Simulation summary

Pt2SnS6 (C2/m), Sn vacancy, in the growth that favours it most / r2SCAN+rVV10 with HSE06 band edges (remark: further charges may be stable) / formation energy with the Fermi level at midgap 2.92 eV
LaCuOS (P4/nmm), O on S's site, in the growth that favours it most / r2SCAN with HSE06 band edges / formation energy with the Fermi level at midgap 1.69 eV
Cu₂HgGeSeS₃ (#8), sulfur vacancy, site 2a at 0.89 0 0.75, in the growth that favours it most / r2SCAN with HSE06 band edges / formation energy with the Fermi level at midgap 0.79 eV
RbYS₂ (#166), zirconium incorporated on the yttrium sublattice, in the growth that favours it most / r2SCAN+rVV10 with HSE06 band edges (remark: further charges may be stable) / formation energy with the Fermi level at midgap -0.51 eV
NbRhGe (#216), silicon incorporated on the germanium sublattice, in the growth that favours it most / r2SCAN with HSE06 band edges / formation energy with the Fermi level at midgap 0.67 eV
Sr₆Al₇O₁₆F (#122), fluorine antisite on the oxygen site, site 16e at 0.07 0.19 0.31, in the growth that favours it most / r2SCAN with HSE06 band edges / formation energy with the Fermi level at midgap -0.68 eV
sapphire (alumina), iron interstitial, in the growth that favours it most / r2SCAN with HSE06 band edges (remark: further charges may be stable) / formation energy with the Fermi level at midgap 5.58 eV
Sr₄BiI₅ (#12), strontium self-interstitial, in the growth that favours it most / r2SCAN+rVV10 with HSE06 band edges (remark: further charges may be stable) / formation energy with the Fermi level at midgap -0.17 eV
Tb₃CuSiSe₇ (#173), zirconium incorporated on the terbium sublattice, in the growth that favours it most / r2SCAN with HSE06 band edges / formation energy with the Fermi level at midgap 0.91 eV
Ruddlesden-Popper barium orthostannate (#139), barium vacancy, in the growth that favours it most / r2SCAN with HSE06 band edges / formation energy with the Fermi level at midgap 1.80 eV
Ba₂MgSi₂O₇ (barium magnesium disilicate) (#113), aluminum incorporated on the silicon sublattice, in the growth that favours it most / r2SCAN with HSE06 band edges (remark: further charges may be stable) / formation energy with the Fermi level at midgap 0.35 eV
Ca(SCN)2 (C2/c), interstitial Ca, in equilibrium with the phases into which the crystal would decompose / r2SCAN with HSE06 band edges (remark: further charges may be stable) / formation energy with the Fermi level at midgap 3.92 eV
Mg₂ZnO₃ (#164), fluorine incorporated on the oxygen sublattice, site 2d at 1/3 2/3 0.83, in the growth that favours it most / r2SCAN with HSE06 band edges (remark: further charges may be stable) / formation energy with the Fermi level at midgap 0.06 eV
Zn₃Te₂Se (#9), tellurium vacancy, site 4a at 0.39 0.25 0.64, in the growth that favours it most / r2SCAN+rVV10 with HSE06 band edges (remark: further charges may be stable) / formation energy with the Fermi level at midgap 2.33 eV
Zn2VN3 (Cmc21), Zn vacancy, in equilibrium with the phases into which the crystal would decompose / r2SCAN with HSE06 band edges (remark: further charges may be stable) / formation energy with the Fermi level at midgap 3.94 eV
2H-MoS2 (P63/mmc), interstitial S, in the growth that favours it most / r2SCAN+rVV10 with HSE06 band edges (remark: further charges may be stable; The perfect crystal gains by a distortion that a defect or a carrier set off in another calculation, so it is probably unstable at 0 K, and these numbers are for the undistorted form) / formation energy with the Fermi level at midgap 2.72 eV
Cu2Al2Te3S (C2), Co on Cu's site, in the growth that favours it most / r2SCAN+rVV10 with HSE06 band edges (remark: further charges may be stable) / formation energy with the Fermi level at midgap 0.81 eV
zircon-type ScPO4 (I41/amd), Al on Sc's site, in the growth that favours it most / r2SCAN with HSE06 band edges (remark: further charges may be stable) / formation energy with the Fermi level at midgap 1.94 eV
RbGaCr₂O₈ (#12), chromium vacancy, in equilibrium with the phases into which the crystal would decompose / r2SCAN with HSE06 band edges / formation energy with the Fermi level at midgap 4.09 eV
Li₂MgSi (#215), lithium antisite on the magnesium site, site 3c at 0 0.5 0.5, in the growth that favours it most / r2SCAN with HSE06 band edges / formation energy with the Fermi level at midgap -0.08 eV
Ca₄(CN₂)N₂ (#62), yttrium incorporated on the calcium sublattice, site 4c at 0.14 0.25 0.76, in the growth that favours it most / r2SCAN with HSE06 band edges / formation energy with the Fermi level at midgap 0.22 eV
Al₄TiO₈ (#12), silicon incorporated on the aluminum sublattice, site 4i at 0.46 0 0.29, in the growth that favours it most / r2SCAN with HSE06 band edges (remark: further charges may be stable; Its formation energy is below zero at every Fermi level, so either the crystal takes up this defect in bulk, or a competing phase that would limit it isn't listed) / formation energy with the Fermi level at midgap -1.27 eV
Cu2ZnSnS4 (I-4), N on S's site, in the growth that favours it most / r2SCAN with HSE06 band edges / formation energy with the Fermi level at midgap 2.64 eV
Ba₄Bi₂O (#107), oxygen vacancy, in the growth that favours it most / r2SCAN+rVV10 with HSE06 band edges (remark: further charges may be stable) / formation energy with the Fermi level at midgap -0.37 eV
ZrSe₃ (zirconium triselenide) (#11), bromine incorporated on the selenium sublattice, site 2e at 0.74 0.25 0.45, in the growth that favours it most / r2SCAN+rVV10 with HSE06 band edges (remark: further charges may be stable) / formation energy with the Fermi level at midgap 0.61 eV
ZnInGaO₄ (indium gallium zinc oxide) (#160), sulfur incorporated on the oxygen sublattice, site 3a at 0 0 0.36, in the growth that favours it most / r2SCAN with HSE06 band edges (remark: further charges may be stable) / formation energy with the Fermi level at midgap 1.41 eV
MgS (magnesium sulfide) (#160), neodymium incorporated on the magnesium sublattice, site 3a at 0 0 0.22, in the growth that favours it most / r2SCAN with HSE06 band edges (remark: further charges may be stable) / formation energy with the Fermi level at midgap 0.42 eV
ullmannite-type BiIrS, bromine incorporated on the sulfur sublattice, in the growth that favours it most / r2SCAN with HSE06 band edges (remark: further charges may be stable) / formation energy with the Fermi level at midgap 1.48 eV
Sb₁₆Se₂₁S₃ (#2), sulfur vacancy, site 2i at 0.12 0.81 0.3, in the growth that favours it most / r2SCAN+rVV10 with HSE06 band edges (remark: further charges may be stable) / formation energy with the Fermi level at midgap 0.94 eV
ZrRhSb (F-43m), Rh vacancy, in the growth that favours it most / r2SCAN with HSE06 band edges / formation energy with the Fermi level at midgap 1.16 eV
Ca3N2 (R-3c), Na on Ca's site, in the growth that favours it most / r2SCAN with HSE06 band edges / formation energy with the Fermi level at midgap 1.62 eV
Mg₃ZnO₄ (#65), lithium incorporated on the zinc sublattice, in the growth that favours it most / r2SCAN with HSE06 band edges (remark: further charges may be stable) / formation energy with the Fermi level at midgap -0.63 eV